DFT results

MgScCu2 (space group Fm-3m, cubic), +1% biaxial strain in the (111) plane by PBEsol -> lowest ω_opt(Γ) (< 0 if imaginary) 91.87 cm⁻¹